First-principles data

tetragonal Mg3Au4Al (P4/mmm, #123) / r2SCAN / 5d orbital population per Au atom (occupied states): 9.8 / occupied Au 5d band centre relative to EF: -5.31 eV / 3p orbital population per Al atom (occupied states): 2.9 / occupied Al 3p band centre relative to EF: -4.14 eV
CaRh6Si3As (P-6m2) / r2SCAN / 4p orbital population per As atom (occupied states): 3.3 / occupied As 4p band centre relative to EF: -5.69 eV
orthorhombic ZrIrP (Pnma, #62) / r2SCAN / 4d orbital population per Zr atom (occupied states): 3.2 / occupied Zr 4d band centre relative to EF: -3.24 eV / 5d orbital population per Ir atom (occupied states): 7.9 / occupied Ir 5d band centre relative to EF: -3.72 eV / 3p orbital population per P atom (occupied states): 3.6 / occupied P 3p band centre relative to EF: -5.59 eV
monoclinic Ca2CuTeO6 (P2_1/c, #14) / r2SCAN+U / 2p orbital population per O atom (occupied states): 5.2 / occupied O 2p band centre relative to the VBM: -2.29 eV
C18H9Cl3N6O3 (P-1) / r2SCAN+rVV10 / 2p orbital population per N atom (occupied states): 3.5 / occupied N 2p band centre relative to the VBM: -3.89 eV / 3p orbital population per Cl atom (occupied states): 5.1 / occupied Cl 3p band centre relative to the VBM: -3.18 eV
monoclinic Li2MnFe(BO3)2 (Cc, #9) / r2SCAN+U / 2p orbital population per O atom (occupied states): 5.1 / occupied O 2p band centre relative to the VBM: -4.32 eV
monoclinic RbPa3S6 (P2_1/m, #11) / r2SCAN+rVV10 / 4p orbital population per Rb atom (occupied states): 6.0 / occupied Rb 4p band centre relative to EF: -11.91 eV / 6d orbital population per Pa atom (occupied states): 2.4 / 5f orbital population per Pa atom (occupied states): 1.8 / occupied Pa 5f band centre relative to EF: -1.51 eV / 3p orbital population per S atom (occupied states): 4.5
hexagonal Hf6PtIn2 (P-62m, #189) / r2SCAN / 5d orbital population per Hf atom (occupied states): 3.0 / occupied Hf 5d band centre relative to EF: -1.69 eV / 5d orbital population per Pt atom (occupied states): 8.7 / occupied Pt 5d band centre relative to EF: -4.60 eV / 5s orbital population per In atom (occupied states): 1.1 / occupied In 5s band centre relative to EF: -6.07 eV
orthorhombic CoSbS (Pbca, #61) / r2SCAN / 3d orbital population per Co atom (occupied states): 7.9 / occupied Co 3d band centre relative to the VBM: -1.61 eV / 5s orbital population per Sb atom (occupied states): 1.7 / occupied Sb 5s band centre relative to the VBM: -9.20 eV / 5p orbital population per Sb atom (occupied states): 3.1 / occupied Sb 5p band centre relative to the VBM: -3.48 eV
orthorhombic Sr2IrPtSn4 (Amm2, #38) / r2SCAN / 5d orbital population per Ir atom (occupied states): 8.3 / occupied Ir 5d band centre relative to EF: -2.56 eV / 5d orbital population per Pt atom (occupied states): 9.1 / occupied Pt 5d band centre relative to EF: -3.63 eV / 5s orbital population per Sn atom (occupied states): 1.5 / occupied Sn 5s band centre relative to EF: -7.48 eV
Bi2MnSe4 (C2/m) / r2SCAN+rVV10 / 6s orbital population per Bi atom (occupied states): 2.0 / occupied Bi 6s band centre relative to the VBM: -10.37 eV / 6p orbital population per Bi atom (occupied states): 2.3 / 3d orbital population per Mn atom (occupied states): 5.3 / occupied Mn 3d band centre relative to the VBM: -3.08 eV / 4p orbital population per Se atom (occupied states): 4.7
monoclinic NaPbPdO4 (C2/c, #15) / r2SCAN / 6s orbital population per Pb atom (occupied states): 1.1 / occupied Pb 6s band centre relative to the VBM: -7.91 eV / 6p orbital population per Pb atom (occupied states): 0.9 / occupied Pb 6p band centre relative to the VBM: -4.64 eV / 4d orbital population per Pd atom (occupied states): 8.2 / occupied Pd 4d band centre relative to the VBM: -3.34 eV
tetragonal ZrNiAs2 (P4/nmm, #129) / r2SCAN / 4d orbital population per Zr atom (occupied states): 3.1 / occupied Zr 4d band centre relative to EF: -3.06 eV / 3d orbital population per Ni atom (occupied states): 8.9 / occupied Ni 3d band centre relative to EF: -1.97 eV / 4s orbital population per As atom (occupied states): 1.6 / occupied As 4s band centre relative to EF: -11.89 eV
MnSeO4 (Cmcm) / r2SCAN+U / 3d orbital population per Mn atom (occupied states): 5.1 / occupied Mn 3d band centre relative to the VBM: -2.12 eV / 4p orbital population per Se atom (occupied states): 1.4 / occupied Se 4p band centre relative to the VBM: -6.72 eV / 2p orbital population per O atom (occupied states): 4.9 / occupied O 2p band centre relative to the VBM: -3.67 eV
tetragonal Rb2YbNb2O7 (I4/mmm, #139) / r2SCAN / 4p orbital population per Rb atom (occupied states): 5.9 / occupied Rb 4p band centre relative to EF: -12.13 eV / 5d orbital population per Yb atom (occupied states): 0.8 / occupied Yb 5d band centre relative to EF: -5.43 eV / occupied Yb 4f band centre relative to EF: -0.62 eV
YHfPt (P4/nmm) / r2SCAN / 4d orbital population per Y atom (occupied states): 2.0 / occupied Y 4d band centre relative to EF: -1.54 eV / 5d orbital population per Hf atom (occupied states): 3.1 / occupied Hf 5d band centre relative to EF: -2.42 eV / 5d orbital population per Pt atom (occupied states): 8.8 / occupied Pt 5d band centre relative to EF: -4.02 eV
La12GeSi6 (Im-3) / r2SCAN / 4p orbital population per Ge atom (occupied states): 3.2 / occupied Ge 4p band centre relative to EF: -1.65 eV / 3p orbital population per Si atom (occupied states): 2.8 / occupied Si 3p band centre relative to EF: -2.33 eV
monoclinic SrCu(OH)4·H2O (P2/c, #13) / r2SCAN+U / 3d orbital population per Cu atom (occupied states): 9.2 / occupied Cu 3d band centre relative to the VBM: -3.44 eV / 2p orbital population per O atom (occupied states): 5.1 / occupied O 2p band centre relative to the VBM: -3.38 eV / 1s orbital population per H atom (occupied states): 0.3 / occupied H 1s band centre relative to the VBM: -6.56 eV
trigonal InPuVCl6 (P-31c, #163) / r2SCAN+U / 3d orbital population per V atom (occupied states): 3.6 / occupied V 3d band centre relative to the VBM: -0.84 eV / 3p orbital population per Cl atom (occupied states): 5.4 / occupied Cl 3p band centre relative to the VBM: -3.47 eV
monoclinic Hf2Nb2C3 (C2/m, #12) / r2SCAN / 5d orbital population per Hf atom (occupied states): 2.9 / 4d orbital population per Nb atom (occupied states): 4.0 / occupied Nb 4d band centre relative to EF: -3.18 eV / 2p orbital population per C atom (occupied states): 3.3 / occupied C 2p band centre relative to EF: -3.87 eV
monoclinic Ba6Ge2ON (P2_1/c, #14) / r2SCAN+rVV10 / 2p orbital population per O atom (occupied states): 5.3 / occupied O 2p band centre relative to EF: -2.79 eV / 2p orbital population per N atom (occupied states): 4.8 / occupied N 2p band centre relative to EF: -0.81 eV
hexagonal Mg3NiGa3Ge2 (P-62m, #189) / r2SCAN / 4s orbital population per Ge atom (occupied states): 1.5 / occupied Ge 4s band centre relative to EF: -8.70 eV / 4p orbital population per Ge atom (occupied states): 3.6 / occupied Ge 4p band centre relative to EF: -3.13 eV
cubic KAg3VSe4 (P-43m, #215) / r2SCAN+rVV10 / 4p orbital population per Se atom (occupied states): 4.8 / occupied Se 4p band centre relative to EF: -3.43 eV
monoclinic C2H4O2N2 (P2_1/c, #14) / r2SCAN+rVV10 / 2p orbital population per C atom (occupied states): 2.1 / occupied C 2p band centre relative to the VBM: -6.35 eV / 1s orbital population per H atom (occupied states): 0.6 / occupied H 1s band centre relative to the VBM: -7.43 eV / 2p orbital population per O atom (occupied states): 4.7 / occupied O 2p band centre relative to the VBM: -3.40 eV
monoclinic Ti5Pd5Pt2 (C2/m, #12) / r2SCAN / 3d orbital population per Ti atom (occupied states): 2.8 / occupied Ti 3d band centre relative to EF: -2.00 eV / 4d orbital population per Pd atom (occupied states): 9.2 / occupied Pd 4d band centre relative to EF: -3.71 eV / 5d orbital population per Pt atom (occupied states): 8.9 / occupied Pt 5d band centre relative to EF: -3.79 eV
orthorhombic BaCrF5 (P2_12_12_1, #19) / r2SCAN+U / 5p orbital population per Ba atom (occupied states): 6.0 / occupied Ba 5p band centre relative to the VBM: -10.27 eV / 3d orbital population per Cr atom (occupied states): 3.9 / occupied Cr 3d band centre relative to the VBM: -1.98 eV / 2p orbital population per F atom (occupied states): 5.7 / occupied F 2p band centre relative to the VBM: -3.45 eV
tetragonal SrPdAl (P4/nmm, #129) / r2SCAN / 4d orbital population per Pd atom (occupied states): 9.5 / occupied Pd 4d band centre relative to EF: -3.48 eV / 3p orbital population per Al atom (occupied states): 2.3 / occupied Al 3p band centre relative to EF: -2.96 eV
monoclinic K3Y2USe6 (C2/m, #12) / r2SCAN+rVV10 / 4p orbital population per Se atom (occupied states): 4.9 / occupied Se 4p band centre relative to the VBM: -3.46 eV
monoclinic CaB5O8(OH)·H2O (P2_1/c, #14) / r2SCAN+rVV10 / 1s orbital population per H atom (occupied states): 0.4 / occupied H 1s band centre relative to the VBM: -6.56 eV / 2p orbital population per B atom (occupied states): 1.1 / occupied B 2p band centre relative to the VBM: -5.10 eV / 2p orbital population per O atom (occupied states): 4.9 / occupied O 2p band centre relative to the VBM: -3.20 eV
orthorhombic Ca2Pd2Cu (Immm, #71) / r2SCAN / 4d orbital population per Pd atom (occupied states): 9.6 / occupied Pd 4d band centre relative to EF: -3.01 eV / 3d orbital population per Cu atom (occupied states): 9.8 / occupied Cu 3d band centre relative to EF: -2.55 eV
orthorhombic Mg5In (Cmmm, #65) / r2SCAN / 5s orbital population per In atom (occupied states): 1.7 / occupied In 5s band centre relative to EF: -5.64 eV / 5p orbital population per In atom (occupied states): 3.7 / occupied In 5p band centre relative to EF: -2.53 eV
triclinic C3H7O2N (P-1, #2) / r2SCAN+rVV10 / 2p orbital population per C atom (occupied states): 2.6 / occupied C 2p band centre relative to the VBM: -4.16 eV / 1s orbital population per H atom (occupied states): 0.7 / occupied H 1s band centre relative to the VBM: -4.74 eV / 2p orbital population per O atom (occupied states): 4.6 / occupied O 2p band centre relative to the VBM: -2.94 eV